monoclinic MgAg2P2S6 in C2/c / r²SCAN+rVV10 / Cv (T = 50 K): 66 J/(mol K) / Cv (T = 100 K): 133 J/(mol K) / Cv (T = 200 K): 206 J/(mol K) / Cv (T = 298 K): 236 J/(mol K) / Cv (T = 600 K): 263 J/(mol K) / Cv (T = 1000 K): 271 J/(mol K)
tetragonal Zn12Sm in I4/mmm / DFT (r2SCAN) / Cv (T = 50 K): 126 J/(mol K) / Cv (T = 100 K): 238 J/(mol K) / Cv (T = 200 K): 298 J/(mol K) / Cv (T = 298 K): 312 J/(mol K) / Cv (T = 600 K): 321 J/(mol K) / Cv (T = 1000 K): 324 J/(mol K)
tetragonal CoZnGeO4 in P4122 / r²SCAN+U / Cv (T = 50 K): 14.0 J/(mol K) / Cv (T = 100 K): 46.9 J/(mol K) / Cv (T = 200 K): 100.8 J/(mol K) / Cv (T = 298 K): 130.9 J/(mol K) / Cv (T = 600 K): 161.0 J/(mol K) / Cv (T = 1000 K): 169.4 J/(mol K)
rhombohedral Mg4Te3Se in R3m / r²SCAN+rVV10 / Cv (T = 50 K): 70.4 J/(mol K) / Cv (T = 100 K): 124.8 J/(mol K) / Cv (T = 200 K): 172.0 J/(mol K) / Cv (T = 298 K): 186.4 J/(mol K) / Cv (T = 600 K): 196.0 J/(mol K) / Cv (T = 1000 K): 198.4 J/(mol K)
monoclinic TiMgNd2O6 in P21/c / DFT (r2SCAN) / Cv (T = 50 K): 28 J/(mol K) / Cv (T = 100 K): 75 J/(mol K) / Cv (T = 200 K): 154 J/(mol K) / Cv (T = 298 K): 195 J/(mol K) / Cv (T = 600 K): 233 J/(mol K) / Cv (T = 1000 K): 243 J/(mol K)
tetragonal GaPtO4 in I41md / DFT (r2SCAN) / Cv (T = 50 K): 11.4 J/(mol K) / Cv (T = 100 K): 39.0 J/(mol K) / Cv (T = 200 K): 81.6 J/(mol K) / Cv (T = 298 K): 107.4 J/(mol K) / Cv (T = 600 K): 136.2 J/(mol K) / Cv (T = 1000 K): 144.6 J/(mol K)
BaPt(PO4)2 in C2/m / DFT (r2SCAN) / Cv (T = 50 K): 38 J/(mol K) / Cv (T = 100 K): 86 J/(mol K) / Cv (T = 200 K): 154 J/(mol K) / Cv (T = 298 K): 198 J/(mol K) / Cv (T = 600 K): 259 J/(mol K) / Cv (T = 1000 K): 283 J/(mol K)
rhombohedral AlTi2C in R-3m / DFT (r2SCAN) / Cv (T = 50 K): 6.8 J/(mol K) / Cv (T = 100 K): 30.4 J/(mol K) / Cv (T = 200 K): 62.4 J/(mol K) / Cv (T = 298 K): 78.0 J/(mol K) / Cv (T = 600 K): 93.2 J/(mol K) / Cv (T = 1000 K): 97.2 J/(mol K) [experiment: AlTi2C (P63/mmc): heat capacity = 78 J/(mol K) (ceramic, 298 K)]
orthorhombic Mg3CaO4 in Pmmm / DFT (r2SCAN) / Cv (T = 50 K): 7.2 J/(mol K) / Cv (T = 100 K): 48.0 J/(mol K) / Cv (T = 200 K): 120.8 J/(mol K) / Cv (T = 298 K): 155.2 J/(mol K) / Cv (T = 600 K): 186.4 J/(mol K) / Cv (T = 1000 K): 194.4 J/(mol K)
orthorhombic Li2KAs in Pmmn / DFT (r2SCAN) / Cv (T = 50 K): 28.0 J/(mol K) / Cv (T = 100 K): 52.8 J/(mol K) / Cv (T = 200 K): 78.8 J/(mol K) / Cv (T = 298 K): 88.8 J/(mol K) / Cv (T = 600 K): 96.8 J/(mol K) / Cv (T = 1000 K): 98.8 J/(mol K)
BaZnBe2(BO3)2F2 in P-3 / DFT (r2SCAN) / Cv (T = 50 K): 31 J/(mol K) / Cv (T = 100 K): 87 J/(mol K) / Cv (T = 200 K): 168 J/(mol K) / Cv (T = 298 K): 220 J/(mol K) / Cv (T = 600 K): 297 J/(mol K) / Cv (T = 1000 K): 328 J/(mol K)
rhombohedral YKS2 in R-3m / r²SCAN+rVV10 / Cv (T = 50 K): 23.2 J/(mol K) / Cv (T = 100 K): 58.8 J/(mol K) / Cv (T = 200 K): 85.6 J/(mol K) / Cv (T = 298 K): 92.8 J/(mol K) / Cv (T = 600 K): 98.0 J/(mol K) / Cv (T = 1000 K): 99.2 J/(mol K)
hexagonal BeO in P63/m / DFT (r2SCAN) / Cv (T = 50 K): 0.6 J/(mol K) / Cv (T = 100 K): 3.8 J/(mol K) / Cv (T = 200 K): 15.6 J/(mol K) / Cv (T = 298 K): 26.0 J/(mol K) / Cv (T = 600 K): 41.0 J/(mol K) / Cv (T = 1000 K): 46.4 J/(mol K) [experiment: BeO (P63mc): heat capacity = 26.26 J/(mol K)]
monoclinic BaMnPO4F2 in P21/c / r²SCAN+U / Cv (T = 50 K): 33.3 J/(mol K) / Cv (T = 100 K): 78.3 J/(mol K) / Cv (T = 200 K): 135.0 J/(mol K) / Cv (T = 298 K): 164.7 J/(mol K) / Cv (T = 600 K): 202.5 J/(mol K) / Cv (T = 1000 K): 216.0 J/(mol K)
monoclinic SrBa5O6 in C2/m / DFT (r2SCAN) / Cv (T = 50 K): 97 J/(mol K) / Cv (T = 100 K): 192 J/(mol K) / Cv (T = 200 K): 259 J/(mol K) / Cv (T = 298 K): 280 J/(mol K) / Cv (T = 600 K): 294 J/(mol K) / Cv (T = 1000 K): 298 J/(mol K)
tetragonal Ca4AsPO in I4mm / DFT (r2SCAN) / Cv (T = 50 K): 42.0 J/(mol K) / Cv (T = 100 K): 98.7 J/(mol K) / Cv (T = 200 K): 144.2 J/(mol K) / Cv (T = 298 K): 158.9 J/(mol K) / Cv (T = 600 K): 170.1 J/(mol K) / Cv (T = 1000 K): 172.9 J/(mol K)
orthorhombic Au5Cs7O2 in Immm / DFT (r2SCAN) / Cv (T = 50 K): 255 J/(mol K) / Cv (T = 100 K): 301 J/(mol K) / Cv (T = 200 K): 328 J/(mol K) / Cv (T = 298 K): 337 J/(mol K) / Cv (T = 600 K): 346 J/(mol K) / Cv (T = 1000 K): 349 J/(mol K)
orthorhombic NbBa3P3O in Pnma / r²SCAN+rVV10 / Cv (T = 50 K): 67.2 J/(mol K) / Cv (T = 100 K): 120.8 J/(mol K) / Cv (T = 200 K): 164.8 J/(mol K) / Cv (T = 298 K): 180.8 J/(mol K) / Cv (T = 600 K): 194.4 J/(mol K) / Cv (T = 1000 K): 197.6 J/(mol K)
orthorhombic CrHoO3 / r²SCAN+U / Cv (T = 50 K): 13.0 J/(mol K) / Cv (T = 100 K): 34.5 J/(mol K) / Cv (T = 200 K): 73.0 J/(mol K) / Cv (T = 298 K): 94.5 J/(mol K) / Cv (T = 600 K): 115.5 J/(mol K) / Cv (T = 1000 K): 121.0 J/(mol K)
rhombohedral Ir3MgSi7 in R-3c / DFT (r2SCAN) / Cv (T = 50 K): 41 J/(mol K) / Cv (T = 100 K): 118 J/(mol K) / Cv (T = 200 K): 206 J/(mol K) / Cv (T = 298 K): 239 J/(mol K) / Cv (T = 600 K): 265 J/(mol K) / Cv (T = 1000 K): 271 J/(mol K)
orthorhombic RhY2SbO7 in Imma / DFT (r2SCAN) / Cv (T = 50 K): 24 J/(mol K) / Cv (T = 100 K): 78 J/(mol K) / Cv (T = 200 K): 162 J/(mol K) / Cv (T = 298 K): 208 J/(mol K) / Cv (T = 600 K): 254 J/(mol K) / Cv (T = 1000 K): 266 J/(mol K)
L10 FePt in P4/mmm / DFT (r2SCAN) / Cv (T = 50 K): 16.0 J/(mol K) / Cv (T = 100 K): 33.8 J/(mol K) / Cv (T = 200 K): 44.8 J/(mol K) / Cv (T = 298 K): 47.4 J/(mol K) / Cv (T = 600 K): 49.2 J/(mol K) / Cv (T = 1000 K): 49.6 J/(mol K)
monoclinic CuLaTe2 in P21/c / r²SCAN+rVV10 / Cv (T = 50 K): 51.2 J/(mol K) / Cv (T = 100 K): 82.0 J/(mol K) / Cv (T = 200 K): 94.8 J/(mol K) / Cv (T = 298 K): 97.6 J/(mol K) / Cv (T = 600 K): 99.2 J/(mol K) / Cv (T = 1000 K): 99.6 J/(mol K)
hexagonal AlGa3Se4 in P63mc / r²SCAN+rVV10 / Cv (T = 50 K): 61.6 J/(mol K) / Cv (T = 100 K): 121.6 J/(mol K) / Cv (T = 200 K): 170.4 J/(mol K) / Cv (T = 298 K): 184.8 J/(mol K) / Cv (T = 600 K): 196.0 J/(mol K) / Cv (T = 1000 K): 198.4 J/(mol K)
BaCu13 in Fm-3c / DFT (r2SCAN) / Cv (T = 50 K): 101 J/(mol K) / Cv (T = 100 K): 234 J/(mol K) / Cv (T = 200 K): 312 J/(mol K) / Cv (T = 298 K): 332 J/(mol K) / Cv (T = 600 K): 344 J/(mol K) / Cv (T = 1000 K): 347 J/(mol K)
tetragonal In2CuPS2 in I-4m2 / DFT (r2SCAN) / Cv (T = 50 K): 46.8 J/(mol K) / Cv (T = 100 K): 85.2 J/(mol K) / Cv (T = 200 K): 124.2 J/(mol K) / Cv (T = 298 K): 136.8 J/(mol K) / Cv (T = 600 K): 146.4 J/(mol K) / Cv (T = 1000 K): 148.2 J/(mol K)
BaMg4Ge3 in P4/mmm / DFT (r2SCAN) / Cv (T = 50 K): 53.6 J/(mol K) / Cv (T = 100 K): 123.2 J/(mol K) / Cv (T = 200 K): 173.6 J/(mol K) / Cv (T = 298 K): 187.2 J/(mol K) / Cv (T = 600 K): 196.0 J/(mol K) / Cv (T = 1000 K): 198.4 J/(mol K)
CsIn3 in I-4m2 / DFT (r2SCAN) / Cv (T = 50 K): 65.6 J/(mol K) / Cv (T = 100 K): 87.2 J/(mol K) / Cv (T = 200 K): 96.4 J/(mol K) / Cv (T = 298 K): 98.0 J/(mol K) / Cv (T = 600 K): 99.2 J/(mol K) / Cv (T = 1000 K): 99.6 J/(mol K)
YH2Br in P-3m1 / r²SCAN+rVV10 / Cv (T = 50 K): 16.8 J/(mol K) / Cv (T = 100 K): 35.6 J/(mol K) / Cv (T = 200 K): 49.2 J/(mol K) / Cv (T = 298 K): 59.2 J/(mol K) / Cv (T = 600 K): 80.8 J/(mol K) / Cv (T = 1000 K): 91.6 J/(mol K)
Ca3Pd in Pnma / DFT (r2SCAN) / Cv (T = 50 K): 44.0 J/(mol K) / Cv (T = 100 K): 77.2 J/(mol K) / Cv (T = 200 K): 93.2 J/(mol K) / Cv (T = 298 K): 96.8 J/(mol K) / Cv (T = 600 K): 98.8 J/(mol K) / Cv (T = 1000 K): 99.6 J/(mol K)
LT-Mo2ZrO8 / DFT (r2SCAN) / Cv (T = 50 K): 48 J/(mol K) / Cv (T = 100 K): 103 J/(mol K) / Cv (T = 200 K): 169 J/(mol K) / Cv (T = 298 K): 204 J/(mol K) / Cv (T = 600 K): 249 J/(mol K) / Cv (T = 1000 K): 264 J/(mol K) [experiment: Mo2ZrO8 (cubic, Pa-3): heat capacity = 210.06 J/(mol K) (298.15 K)]
LiMnO4·3H2O in P63mc / r²SCAN+rVV10 / Cv (T = 50 K): 38 J/(mol K) / Cv (T = 100 K): 93 J/(mol K) / Cv (T = 200 K): 171 J/(mol K) / Cv (T = 298 K): 218 J/(mol K) / Cv (T = 600 K): 279 J/(mol K) / Cv (T = 1000 K): 312 J/(mol K)